{"formula": "Na10Pt3Au7", "sg": "R-3m", "xc": "r²SCAN", "M_tot per f.u. [Bohr magnetons]": 0.00}
{"formula": "antiperovskite ZnCu3N", "xc": "r²SCAN", "M_tot per f.u. [Bohr magnetons]": 0.00}
{"formula": "IrMnZr", "sg": "#74", "xc": "r²SCAN", "M_tot per f.u. [Bohr magnetons]": 0.00}
{"formula": "RhGaF6", "sg": "#148", "xc": "r²SCAN", "M_tot per f.u. [Bohr magnetons]": 0.00}
{"formula": "Ti2FeO4", "sg": "#15", "xc": "r²SCAN+U", "M_tot per f.u. [Bohr magnetons]": 2.00}
{"formula": "MnPdHf", "sg": "#107", "xc": "r²SCAN+rVV10", "remark": "not the ground state", "M_tot per f.u. [Bohr magnetons]": 3.53}
{"formula": "Cu2Ti5O12", "sg": "P21/c", "xc": "r²SCAN+U", "M_tot per f.u. [Bohr magnetons]": 0.00}
{"formula": "BiB3O6", "sg": "#5", "xc": "r²SCAN+rVV10", "M_tot per f.u. [Bohr magnetons]": 0.00}
{"formula": "Be3BN3", "sg": "#185", "xc": "GGA-PBE", "M_tot per f.u. [Bohr magnetons]": 0.00}
{"formula": "NbCrBa2O6", "sg": "#225", "xc": "HSE06", "remark": "not the ground state", "M_tot per f.u. [Bohr magnetons]": 3.0}
{"formula": "ReWP", "sg": "#62", "xc": "r²SCAN", "M_tot per f.u. [Bohr magnetons]": 0.00}
{"formula": "LiRhTiO4", "sg": "Imma", "xc": "HSE06", "M_tot per f.u. [Bohr magnetons]": 0.00}
{"formula": "Cr6O11", "sg": "#2", "xc": "HSE06", "M_tot per f.u. [Bohr magnetons]": 14.00}
{"formula": "CuAg2SbO4", "sg": "#14", "xc": "r²SCAN+rVV10", "M_tot per f.u. [Bohr magnetons]": 0.00}
{"formula": "VY2O5", "sg": "#15", "xc": "r²SCAN+U", "remark": "the magnetic order is undecided", "M_tot per f.u. [Bohr magnetons]": 1.00}
{"formula": "Ag2IrO4", "sg": "C2/m", "xc": "r²SCAN", "M_tot per f.u. [Bohr magnetons]": 0.82}